Computed values

HSE06 gives Mn2Ir in Fd-3m, No. 227 a magnetization M of 1.1 μB/atom.
SCAN+rVV10 predicts that Sr3Fe2O4Cl2 in I4/mmm, No. 139 has a magnetization M of 0.7 μB/atom.